Calculated properties

Within HSE06, C2H8Li2N8O8 [C2/c] is found to have a calculated least direct gap of 2.45 eV and a calculated band gap with spin-orbit coupling of 2.38 eV.
Within r2SCAN, In2CaP2 [P63/mmc] is found to have a highest phonon frequency of 328 cm-1, a highest longitudinal phonon frequency at gamma of 328 cm-1, a mean phonon frequency of 181 cm-1, a Debye temperature of the mean phonon frequency of 347 K, a widest phonon gap of 0 cm-1 and a zero point energy of 33.6 meV/atom.
Within r2SCAN, AlGaCaS4 [Cmcm] is found to have a shear modulus of 19.4 GPa, a Young's modulus of 52.5 GPa, a Poisson ratio of 0.35, a density of 2.76 g/cm³, a hydrostatic bulk modulus of 59.6 GPa and a universal anisotropy index of 4.7.
Within r²SCAN+rVV10, Ag2CsAtCl2 [P21/m] is found to have a calculated band gap of 2.24 eV.
Within r2SCAN, Fe8BaAs4 [I4/m] is found to have an electrons per atom (filled shells, Ba 5p) of 6.0, a band centre from the Fermi level (filled shells, Ba 5p) of -13.98 eV, an electrons per atom (filled shells, Fe 3d) of 6.7, a band centre from the Fermi level (filled shells, Fe 3d) of -2.88 eV, an electrons per atom (filled shells, As 4s) of 1.7 and a band centre from the Fermi level (filled shells, As 4s) of -11.94 eV.
Mg4Rh5Zn [P4/mmm] was studied in r2SCAN, where its interband ε2 (0.5 eV) equals 51, its interband ε2 (0.75 eV) equals 21, its interband ε2 (1 eV) equals 12, its interband ε2 (1.25 eV) equals 10, its interband ε2 (1.5 eV) equals 9.2 and its interband ε2 (2 eV) equals 9.5.
Within r2SCAN, AuRh2Nb [Pmmn] is found to have a mean Bader basin volume (Nb) of 12.5 Å³, a mean Bader basin volume (Rh) of 15.7 Å³ and a mean Bader basin volume (Au) of 17.6 Å³.
Within r2SCAN, troilite FeS is found to have a shear modulus of 29.5 GPa, a Young's modulus of 79.2 GPa, a Poisson ratio of 0.34, a density of 4.84 g/cm³, a hydrostatic bulk modulus of 84.5 GPa and a universal anisotropy index of 1.4. In the lab, it shows a density of 4.7 g/cm³ (troilite, specific gravity of mineral) and a bulk modulus of 82 GPa (troilite, single crystal, 298 K, DAC XRD compression).
Free holes in MgCaBaP2 [Cmc21] was studied in r²SCAN + SOC (remark: The undoped crystal's own electrons and holes change the coefficient by 10 μV/K or more up to 10¹⁸ per cm³ at 900 K, and the second set's often at heavier doping and lower temperature too. Those values hang on the gap, and on giving electrons and holes the same relaxation time. r2SCAN usually makes a gap too narrow. HSE06 gives these bands a gap of 1.38 eV), where its highest power factor over relaxation time (with a coefficient of at least 100 microvolt per K, 300 K) equals 4.7 ×10¹⁰ W/(m K² s).
Na3HF2 [Immm] (+0.8% uniaxial strain along [001]) was studied in r2SCAN, where its volume equals 12.6 Å³ per atom.
Sn6CaBa [P-6m2] was studied in r2SCAN, where its volume equals 30.0 Å³ per atom.
Within LDA, MoCu2Se4 [I-42m] (+3.6% shear deformation between [100] and [001]) is found to have an energy relative to the unstrained cell of 1.034 meV/atom and a shear stress of 0.431 GPa.
Al4RhNi15 [P4/mmm] was studied in r2SCAN, where its field gradient Vzz (Rh) equals -1.27 ×10²¹ V/m² and its field gradient's asymmetry (Rh) equals 0.00.
Within optB88-vdW, TiHf3CN3 [Pmm2] (using the Hf3ZrCN3 cell parameters) (remark: doubtful: the k-mesh, or the interpolation on it, may be too coarse) is found to have a density of states within about 0.2 eV of the Fermi level of 0.345 states/eV per atom.
Within r²SCAN+rVV10, ZrSeS2 [P21/m] (T/K = 300) is found to have a median speed (heat carriers along the best direction) of 2.5 km/s and a median lifetime (heat carriers along the best direction) of 21 ps.
Cu3Ca2As [R-3m] was studied in LDA, where its density of states within about 0.2 eV of the Fermi level equals 0.559 states/eV per atom.